Task: estimate the r²SCAN+rVV10 result for C22H26Cd2N8O18 (space group P-1).
Answer: E_hull 262 meV per atom, cohesion energy 4.74 eV per atom and ρ 2.04 g cm⁻³

Q: What does r²SCAN+U+rVV10 give for CsTiGeI6 (space group C2)?
A: The E_hull is 62 meV per atom, the ρ is 4.09 g cm⁻³ and the ΔH_f (incl. SOC) is -0.862 eV per atom.

Task: estimate the DFT-r2SCAN result for SrCu(OH)4·H2O (space group P2/c).
Answer: E_hull 8 meV per atom, cohesion energy 3.98 eV per atom and ρ 3.13 g cm⁻³

Q: What does DFT-r2SCAN give for RbCuS4 (space group P2_12_12_1)?
A: The E_hull is 0.0 meV per atom, the cohesion energy is 3.26 eV per atom and the ρ is 3.12 g cm⁻³.

Task: estimate the DFT-r2SCAN result for diaspore (AlO(OH)) (space group Pnma).
Answer: E_hull 0.0 meV per atom, cohesion energy 5.40 eV per atom and ρ 3.38 g cm⁻³
In experiments on it, the density is 3.38 g/cm³ (diaspore, 298 K).

Task: estimate the DFT-r2SCAN result for monoclinic GeO2 (space group P21/c).
Answer: E_hull 29 meV per atom, cohesion energy 4.98 eV per atom and ρ 6.31 g cm⁻³
In experiments on GeO2 (amorphous), the density is 3.67 g/cm³. In experiments on GeO2 (rutile, P42/mnm), the cohesive energy is 340.9 kcal/mol.

Q: What does DFT-r2SCAN give for Tl4HgU3O12 (space group Im-3m)?
A: The E_hull is 14 meV per atom, the cohesion energy is 5.25 eV per atom, the ρ is 9.78 g cm⁻³ and the ΔH_f (incl. SOC) is -2.282 eV per atom.

Q: What does DFT-r2SCAN give for Sr2Fe2OSe2F2 (space group I4/mmm)?
A: The E_hull is 26 meV per atom and the ρ is 5.34 g cm⁻³.

Q: What does r²SCAN+U give for Co2OF3 (space group C2/m)?
A: The E_hull is 69 meV per atom and the ρ is 4.81 g cm⁻³.

Q: What does r²SCAN+U+rVV10 give for KNiRhBr6 (space group P312)?
A: The E_hull is 39 meV per atom and the ρ is 4.28 g cm⁻³.

Task: estimate the r²SCAN+rVV10 result for SmTbBr3 (space group C2/m) (remark: 4f levels left out).
Answer: E_hull 0.0 meV per atom and ρ 6.05 g cm⁻³

Q: What does r²SCAN+rVV10 give for C30H34Co2N4O8 (space group P-1)?
A: The E_hull is 143 meV per atom, the cohesion energy is 4.94 eV per atom and the ρ is 1.68 g cm⁻³.

Task: estimate the r²SCAN+rVV10 result for Ag2TeSeS2 (space group Cmc21).
Answer: E_hull 67 meV per atom, cohesion energy 2.97 eV per atom, ρ 5.19 g cm⁻³ and ΔH_f (incl. SOC) -0.010 eV per atom

Q: What does DFT-r2SCAN give for PaUO5 (space group C2/c)?
A: The E_hull is 11 meV per atom, the cohesion energy is 7.40 eV per atom, the ρ is 8.05 g cm⁻³ and the ΔH_f (incl. SOC) is -3.708 eV per atom.

Q: What does DFT-r2SCAN give for SrCrIrO6 (space group P312)?
A: The E_hull is 193 meV per atom, the cohesion energy is 5.10 eV per atom, the ρ is 5.90 g cm⁻³ and the ΔH_f (incl. SOC) is -1.835 eV per atom.

Task: estimate the DFT-r2SCAN result for cubic antiperovskite Ca3GeO.
Answer: E_hull 0.0 meV per atom, cohesion energy 4.34 eV per atom and ρ 3.33 g cm⁻³